Task: estimate the r²SCAN result for monoclinic Ag5Pd2 (space group #12).
Answer: ρλ product along the least favorable axis 14.3 ×10⁻¹⁶ Ω m²

Task: estimate the r²SCAN+U result for adamite-type Co2PO5H.
Answer: net spin moment 0.00 μ_B/atom

Q: What does r²SCAN+rVV10 give for triclinic PtB2S4O16 (space group #2)?
A: The exfoliation energy is 13.5 meV/Å², the exfoliation energy is 32 meV per atom and the ionisation energy of the monolayer is 7.91 eV.

Task: estimate the HSE result for orthorhombic ThBa3Se7 (space group #44).
Answer: formation energy -1.85 eV/atom

Q: What does HSE06 + SOC give for hexagonal WC (space group #187)?
A: The intrinsic conductivity per unit relaxation time (σ/τ) at T = 300 K is 120 ×10¹⁸ per Ω m s, the intrinsic conductivity per unit relaxation time (σ/τ) at T = 600 K is 130 ×10¹⁸ per Ω m s and the intrinsic conductivity per unit relaxation time (σ/τ) at T = 900 K is 130 ×10¹⁸ per Ω m s.

Task: estimate the r²SCAN result for tetragonal Zn7PdSr2 (space group #115).
Answer: bare plasma frequency ω_pl 5.31 eV, rms Fermi velocity ⟨v_F²⟩^(1/2) 6.77 ×10⁵ m/s, λ × ρ_0 12.6 ×10⁻¹⁶ Ω m², ω_p,min 4.33 eV, largest principal plasma frequency 5.73 eV and ρλ along the most favorable axis 10.5 ×10⁻¹⁶ Ω m²

Q: What does r²SCAN give for monoclinic MgSiAsP (space group #9)?
A: The strongest IR peak position is 470 cm⁻¹, the integrated molar absorption coefficient of the strongest IR band is 344 km/mol, the sum of IR intensities is 1627 km/mol and the max. polar LO freq. is 498 cm⁻¹.

Task: estimate the r²SCAN+rVV10 result for monoclinic CrCoTe4 (space group #10).
Answer: net spin moment 0.00 μ_B/atom